## orthorhombic Pb3SeTe2 (space group Immm, orthorhombic)
DFT (PBEsol) results
volume of the unit cell (12 atoms): 380.9 Å³
volume per atom: 31.74 Å³

## Ca2PdH4 (space group I4/mmm)
DFT (PBEsol) results
cell volume V (Z = 2): 168.3 Å³

## monoclinic SbO(AsO4) (space group C2/c, monoclinic)
r²SCAN+rVV10 results
unit cell volume (Z = 4): 369.9 Å³

## cubic Rb2MnI6 (space group Fm-3m, cubic)
MS1 results
volume of the conventional unit cell: 1534 Å³
number of formula units Z: 4
volume per atom: 42.62 Å³

## Dy6IrO12 (space group R-3)
DFT (r2SCAN) results
volume of the unit cell (hexagonal axes, 57 atoms): 764.9 Å³
volume per atom: 13.42 Å³

## tetragonal ordered AlAs0.5P0.5 (space group I-42d, tetragonal)
r²SCANh results
unit cell volume (16 atoms): 345.3 Å³

## hexagonal TiAl (space group P-6m2, hexagonal)
MACE-MPA-0 (machine-learned potential) results
volume of the unit cell: 32.95 Å³
number of atoms in the cell: 2
volume per atom: 16.47 Å³

## Hf15SiO32 (space group P1)
DFT (r2SCAN) results
unit cell volume: 548.2 Å³
number of atoms in the cell: 48

## CaC2-I
DFT (PBEsol) results
conventional cell volume (Z = 2): 92.34 Å³

## triclinic BaSr3Be4F16 (space group P1, triclinic)
DFT (r2SCAN) results
cell volume V: 316.1 Å³
number of formula units Z: 1
volume per atom: 13.17 Å³

## NbMo (space group P21/m)
DFT (PBEsol) results
unit cell volume (4 atoms): 65.17 Å³

## orthorhombic Hf3TiIn (space group Imm2, orthorhombic)
DFT (LDA) results
unit-cell volume (Z = 2): 197.7 Å³

## hexagonal Ta2VP3 (space group P-6, hexagonal)
PET-OMat-S (machine-learned potential) results
unit cell volume (Z = 1): 102.4 Å³

## tetragonal MgSn3O4 (space group P4mm, tetragonal)
r²SCAN+rVV10 results
unit-cell volume (8 atoms): 137.8 Å³

## monoclinic RuSbS (space group P2_1/c, monoclinic)
PET-MAD-S 1.6 (machine-learned potential) results
volume of the unit cell (Z = 4): 222.2 Å³

## rutile ZnF2 (space group P42/mnm)
r²SCANh results
volume of the conventional unit cell: 68.70 Å³
number of atoms in the cell: 6

## trigonal Sc6Sb2SeBr6 (space group P-31m, trigonal)
DFT (r2SCAN) results
cell volume (15 atoms): 403.5 Å³

## CeThS4 (space group P4/mmm)
DFT (r2SCAN) results
conventional cell volume (Z = 1): 145.3 Å³

## hexagonal ZrVS4 (space group P-6m2, hexagonal)
PBE+D3(BJ) results
unit cell volume: 114.2 Å³
number of atoms in the cell: 6

## beta-RuP4 (space group P-1)
revTPSS results
unit cell volume: 231.3 Å³
number of formula units Z: 3

## orthorhombic GeRu2O6 (space group Pbcn, orthorhombic)
DFT (r2SCAN) results
volume of the unit cell: 360.7 Å³
number of formula units Z: 4

## monoclinic La2PtSi2 (space group C2/m, monoclinic)
DFT (r2SCAN) results
conventional cell volume: 465.4 Å³
number of atoms in the cell: 20

## monoclinic Zn2Ta2O7 (space group C2/m, monoclinic)
DFT (r2SCAN) results
cell volume (Z = 2): 295.7 Å³
volume per atom: 13.44 Å³

## hexagonal Au2CdInSn (space group P-6m2, hexagonal)
MACE-MPA-0 (machine-learned potential) results
unit cell volume: 241.6 Å³
number of formula units Z: 2

## tetragonal Mo4CP (space group I422, tetragonal)
hybrid DFT (HSE06) results
volume of the unit cell: 153.0 Å³
number of atoms in the cell: 12

## Tm2MgO4 (space group Fd-3m)
DFT (r2SCAN) results
volume of the conventional unit cell (56 atoms): 763.8 Å³
volume per atom: 13.64 Å³

## La4H11 (space group I4/mmm)
r²SCAN+rVV10 results
cell volume V: 346.5 Å³
number of atoms in the cell: 30

## ZrAsSe (space group Immm)
DFT (LDA) results
unit cell volume: 234.2 Å³
number of formula units Z: 4

## hexagonal NbAl5 (space group P6_322, hexagonal)
DFT (PBE) results
volume of the unit cell (Z = 2): 196.5 Å³
volume per atom: 16.38 Å³

## L10 NiFe (space group P4/mmm, tetragonal)
DFT (PBEsol) results
volume of the conventional unit cell (Z = 1): 21.57 Å³

## tetragonal LuIn2Al (space group P4/mmm, tetragonal)
vdW-DF2 results
unit cell volume (Z = 1): 98.87 Å³

## tetragonal LuUO4 (space group P4/mmm, tetragonal)
DFT (r2SCAN) results
unit cell volume: 73.92 Å³
number of formula units Z: 1